Task: estimate the r2SCAN+rVV10 result for K2PtAs2 (Cmcm).
Answer: volume of the unit cell 545.8 Å³ and number of atoms in the cell 20

Q: What does r2SCAN+rVV10 give for hexagonal CaAuSb (P63/mmc)?
A: The cell volume is 150.7 Å³, the number of formula units Z is 2 and the volume per atom is 25.11 Å³.

Q: What does r²SCAN give for orthorhombic RbCuZrS3 (Cmcm)?
A: The cell volume (Z = 4) is 545.8 Å³.

Task: estimate the SCAN result for tetragonal ordered BaMo0.5W0.5O4 (I-4).
Answer: unit cell volume (24 atoms) 399.6 Å³